Computed values

| Compound | Space group | System | Method | Remark | Result |
|---|---|---|---|---|---|
| Np2Mo3Si4 | #14 | - | r2SCAN meta-GGA | - | formation energy from the elements -0.56 eV/atom |
| Sc4TaN5 | Immm | - | Ziman's formula (on r²SCAN's electron-phonon coupling, with PBEsol's spin-orbit correction) | - | relative temperature coefficient of the electron-phonon resistivity, d(ln ρ)/dT, at 300 K 0.392 % per K |
| LuLa3O | #221 | - | r²SCAN+D3(BJ)-ATM | - | average volume per atom 27.2 Å3/atom |
| Ba2P2Se6 | #148 | - | r²SCAN+rVV10 | - | average net Bader charge per Ba atom 1.53 e; average net Bader charge per P atom 0.42 e; average net Bader charge per Se atom -0.65 e |
| ordered Mg0.75Hg0.25S | #31 | V_S defect, 4b site (0.24, 0.34, 0.13), under growth conditions most favorable to the defect | r²SCAN with HSE06 band edges | further charges may be stable | formation energy in the +2 charge state with the Fermi level at the valence band maximum -0.87 eV; formation energy in the +1 charge state with the Fermi level at the valence band maximum 1.18 eV; formation energy in the 0 charge state with the Fermi level at the valence band maximum 2.35 eV |
| Ni5As | Cmmm | - | r2SCAN meta-GGA | - | computed bandgap 0.00 eV |
| Y2RuGaC | P4/mmm | - | r2SCAN meta-GGA | - | electric field gradient Vzz at Ga -4.67 ×10²¹ V/m²; Ga quadrupolar asymmetry parameter ηQ 0.00; Ga quadrupolar coupling constant CQ (absolute value) 19.3 MHz; highest ν_NQR(Ga) 9.65 MHz; electric field gradient Vzz at C -3.24 ×10²¹ V/m²; C quadrupolar asymmetry parameter ηQ 0.00 |
| Ra2NiWO6 | #225 | - | r²SCAN+U | - | E_above_hull 2 meV/atom; crystal density 9.49 g/cm^3 |